Computed values

| formula | symmetry | system | theory | remark | result |
|---|---|---|---|---|---|
| Sc5IrAu4 | P4/mmm | - | r²SCAN | - | energy above the convex hull 15 meV per atom; cohesive energy E_c 4.99 eV/atom; total DOS at the Fermi energy 0.60 per eV per atom; γ_bare 14.2 mJ/(mol K²); mass density 10.65 g/cm^3; ΔE_f with SOC -0.921 eV/atom |
| orthorhombic SrAl₂Te₂Se₂ | Cccm | - | r²SCAN+rVV10 | - | constant-volume heat capacity at 50 K 70.0 J/(mol K); constant-volume heat capacity at 100 K 114.8 J/(mol K); constant-volume heat capacity at 200 K 150.5 J/(mol K); constant-volume heat capacity at 298 K 162.4 J/(mol K); constant-volume heat capacity at 600 K 171.5 J/(mol K); constant-volume heat capacity at 1000 K 173.6 J/(mol K) |
| orthorhombic Ba₂CaIr | Immm | - | r²SCAN+rVV10 | - | energy above the convex hull 48 meV per atom; cohesive energy E_c 3.76 eV/atom; total DOS at the Fermi energy 0.52 per eV per atom; γ_bare 4.92 mJ/(mol K²); mass density 4.99 g/cm^3; ΔE_f with SOC -0.165 eV/atom |
| cubic VMnCoGa | P4̄3m | - | r²SCAN | - | energy above the convex hull 53 meV per atom; cohesive energy E_c 4.13 eV/atom; total DOS at the Fermi energy 0.52 per eV per atom; γ_bare 4.88 mJ/(mol K²); mass density 7.92 g/cm^3 |
| Ru4Cu3NiP4 | P-43m | on the lattice of Ru4NiPd3P4 | PBEsol+DMFT | - | electronic specific heat coefficient C_el/T 15.76 mJ/(mol K²) |
| monoclinic Bi₂SiO₅ (bismuth metasilicate) | C2/c | - | r²SCAN | - | constant-volume heat capacity at 50 K 42.4 J/(mol K); constant-volume heat capacity at 100 K 81.6 J/(mol K); constant-volume heat capacity at 200 K 127.2 J/(mol K); constant-volume heat capacity at 298 K 152.8 J/(mol K); constant-volume heat capacity at 600 K 183.2 J/(mol K); constant-volume heat capacity at 1000 K 192.8 J/(mol K) |
| In7GaP8 | F-43m | - | r²SCAN+rVV10 | - | V(300 K) 24.93 Å3/atom; mass density at 300 K 4.67 g/cm^3; bulk modulus without zero-point or thermal effects 72 GPa; bulk modulus at 0 K 71 GPa; bulk modulus at 300 K 71 GPa; constant-pressure heat capacity at 300 K 360 J/(mol K) |
| monoclinic PdSe₂O₅ | C2/c | - | r²SCAN+rVV10 | - | constant-volume heat capacity at 50 K 31.2 J/(mol K); constant-volume heat capacity at 100 K 68.0 J/(mol K); constant-volume heat capacity at 200 K 120.8 J/(mol K); constant-volume heat capacity at 298 K 150.4 J/(mol K); constant-volume heat capacity at 600 K 183.2 J/(mol K); constant-volume heat capacity at 1000 K 193.6 J/(mol K) |
| Mo-Si-Ta amorphous alloy (32 at.% Si and 18 at.% Ta, balance Mo) | - | - | r²SCAN | a learned potential made the glass | D(E_F) 0.57 per eV per atom; bare Sommerfeld coefficient 1.6 ×10⁻⁴ k_B/K per atom |
| monoclinic OsRuSe₄ | P2₁/c | - | PBEsol | - | average linear thermal expansion coefficient at 300 K 6.563 10⁻⁶/K; Grüneisen parameter at 300 K 1.537; isobaric heat capacity at 300 K 138.96 J/(mol K); S at 298.15 K 165.30 J/(mol K) |
| tetragonal La₂Cu₂AsO₂Te | P4mm | - | r²SCAN | - | energy above the convex hull 59 meV per atom; cohesive energy E_c 5.32 eV/atom; total DOS at the Fermi energy 0.22 per eV per atom; γ_bare 4.16 mJ/(mol K²); mass density 6.83 g/cm^3; ΔE_f with SOC -2.006 eV/atom |
| MgCoIrSn | F-43m | - | PBEsol+DMFT | - | electronic specific heat coefficient C_el/T 12.856 mJ/(mol K²) |
| tetragonal Co₂Ti₃Al₃ | P4/mmm | - | PBEsol+DMFT | - | electronic specific heat coefficient C_el/T 14.488 mJ/(mol K²) |
| tetragonal Sc₅GaSb₂ | I4/mcm | - | r²SCAN | - | energy above the convex hull 0.0 meV per atom; cohesive energy E_c 4.37 eV/atom; total DOS at the Fermi energy 0.59 per eV per atom; γ_bare 11.04 mJ/(mol K²); mass density 5.07 g/cm^3; ΔE_f with SOC -0.864 eV/atom |
| cubic tin monophosphide (SnP) | - | - | r²SCAN | - | average linear thermal expansion coefficient at 300 K 16.74 10⁻⁶/K; Grüneisen parameter at 300 K 2.201; isobaric heat capacity at 300 K 49.48 J/(mol K); S at 298.15 K 71.48 J/(mol K) |
| orthorhombic Mg₂RhB₆ | Pbam | - | r²SCAN | - | energy above the convex hull 0.0 meV per atom; cohesive energy E_c 5.41 eV/atom; total DOS at the Fermi energy 0.07 per eV per atom; γ_bare 1.44 mJ/(mol K²); mass density 4.28 g/cm^3 |
| monoclinic Mg₂Si₂AsP₃ | C2 | - | PBEsol | - | average linear thermal expansion coefficient at 300 K 1.855 10⁻⁶/K; Grüneisen parameter at 300 K 0.238; isobaric heat capacity at 300 K 169.84 J/(mol K); S at 298.15 K 197.60 J/(mol K) |
| tetragonal La₂NiIn₈ | P4/mmm | - | r²SCAN | - | energy above the convex hull 8 meV per atom; cohesive energy E_c 3.36 eV/atom; total DOS at the Fermi energy 0.43 per eV per atom; γ_bare 11.1 mJ/(mol K²); mass density 7.61 g/cm^3 |
| rhombohedral RbTmS₂ | R3̄m | - | r²SCAN+rVV10 | - | constant-volume heat capacity at 50 K 33.2 J/(mol K); constant-volume heat capacity at 100 K 64.0 J/(mol K); constant-volume heat capacity at 200 K 87.2 J/(mol K); constant-volume heat capacity at 298 K 93.6 J/(mol K); constant-volume heat capacity at 600 K 98.4 J/(mol K); constant-volume heat capacity at 1000 K 99.2 J/(mol K) |
| Mg3Zr2 | R-3m | - | r²SCAN | - | energy above the convex hull 81 meV per atom; cohesive energy E_c 3.24 eV/atom; total DOS at the Fermi energy 0.53 per eV per atom; γ_bare 6.25 mJ/(mol K²); mass density 3.78 g/cm^3 |
| orthorhombic Ba₂PdS₃ | Immm | - | r²SCAN+rVV10 | - | energy above the convex hull 51 meV per atom; cohesive energy E_c 4.76 eV/atom; total DOS at the Fermi energy 0.31 per eV per atom; γ_bare 4.44 mJ/(mol K²); mass density 4.93 g/cm^3 |
| tetragonal Zr₈Si | I4/mmm | - | r²SCAN | - | energy above the convex hull 140 meV per atom; cohesive energy E_c 5.71 eV/atom; total DOS at the Fermi energy 0.88 per eV per atom; γ_bare 18.63 mJ/(mol K²); mass density 6.43 g/cm^3 |
| rhombohedral Sr₂Rh₂Cu₁₅ | R3̄m | - | r²SCAN | - | energy above the convex hull 54 meV per atom; cohesive energy E_c 3.87 eV/atom; total DOS at the Fermi energy 0.48 per eV per atom; γ_bare 21.3 mJ/(mol K²); mass density 8.21 g/cm^3 |
| tetragonal BaAg₆Se₄ | I4/mmm | - | r²SCAN | - | energy above the convex hull 42 meV per atom; cohesive energy E_c 3.18 eV/atom; total DOS at the Fermi energy 0.01 per eV per atom; γ_bare 0.2 mJ/(mol K²); mass density 7.14 g/cm^3 |